MgZrFe₄ (F4̄3m) was studied in optB88-vdW, where its total magnetic moment per formula unit equals 5.92 μB.
Within r2SCAN, RbRaAs (P6₃/mmc) is found to have a magnetic moment of 0.00 μB per formula unit.
Ba4MnO5 (Cmcm) was studied in r²SCAN+U, where its net magnetic moment equals 0.00 μB/formula unit.
Hf₃CN (R3̄) was studied in r2SCAN, where its total magnetic moment per formula unit equals 0.00 μB.
Y₂Mg₂NiCuBi₄ (R3m) was studied in HSE06+D3, where its net moment per formula unit equals 0.00 μB.
ErNiSi (Pnma) was studied in r2SCAN (remark: 4f moments left out), where its magnetic moment per formula unit equals 0.00 μB.
Rh₈Pd₄Te₅ (I4/m) was studied in r2SCAN, where its total magnetic moment equals 0.00 μB per formula unit.
Within PBEsol, CuSb (P63/mmc) is found to have a total spin moment of 0.00 μB/formula unit.
alpha-HgI₂ (P4₂/nmc) was studied in HSE06+D3, where its total magnetic moment per formula unit equals 0.00 μB.
Within HSE06, KCaVO₄ (P2₁/c) is found to have a total spin moment of 0.00 μB/formula unit.
Within r2SCAN, Mn₃S₄ (P1̄) is found to have a magnetic moment per formula unit of 0.00 μB.
Within r2SCAN, PdRhCo3 (Cmmm) (remark: another spin order may be lower) is found to have a magnetic moment per formula unit of 6.89 μB.
Within optB86b-vdW, YSe₂ (P4/nmm) is found to have a total spin moment per formula unit of 0.00 μB.
ZnMn₄O₈ (R3̄m) was studied in r²SCAN+U, where its magnetic moment equals 0.00 μB per formula unit.
Sc₂InS₄ (C2/m) was studied in r2SCAN, where its magnetic moment per formula unit equals 0.00 μB.
Within revTPSS, MnPd (Pm3̄m) (remark: in its own antiferromagnetic order) is found to have a magnetic moment of 0.00 μB/formula unit.
cubic CsHgCl₃ was studied in r²SCAN+rVV10, where its magnetic moment per formula unit equals 0.00 μB.
Within r²SCAN+U, Ni₅(SeO₃)₄Cl₂ (P1̄) is found to have a net moment of 2.00 μB/formula unit.
Within HISS, LuMoO4 (I41/amd) (remark: another spin order may be lower) is found to have a net moment of 1.00 μB/formula unit.
LaBi₂FeO₆ (R3) was studied in r2SCAN (remark: another spin order may be lower), where its magnetic moment equals 5.0 μB per formula unit.
VO2F (Pmna) was studied in r2SCAN, where its net moment equals 0.00 μB/formula unit.
Within r2SCAN, Zr4Sn2CN (Pmma) is found to have a magnetic moment of 0.00 μB per formula unit.
Within r2SCAN, TiFe₄Si₂ (P4₂/mnm) is found to have a total spin moment of 8.73 μB/formula unit.
SrCoGe₂O₆ (R3) was studied in r²SCAN+U, where its net moment equals 0.00 μB/formula unit.
Within r2SCAN, LiMgB (Pnma) is found to have a total magnetic moment of 0.00 μB/formula unit.
Within r²SCAN+rVV10, C14H10CoN8O2 (C2/m) is found to have a total spin moment of 0.00 μB/formula unit.
Within r2SCAN, Na₃Sc₂PuSe₆ (C2/m) is found to have a total spin moment of 5.00 μB per formula unit.
Within r2SCAN, NiAs₂O₄ (P4₂/mbc) is found to have a net moment per formula unit of 0.00 μB.
Within r2SCAN, Pd₃Sb (Fm3̄m) is found to have a net magnetic moment per formula unit of 0.00 μB.
Within r2SCAN, orthorhombic FeSe₂ is found to have a net moment of 0.00 μB per formula unit.
α-LiSiON was studied in r2SCAN, where its magnetic moment equals 0.00 μB/formula unit.
Within r²SCAN+rVV10, Rb₂SiP₂ (Ibam) is found to have a net magnetic moment of 0.00 μB/formula unit.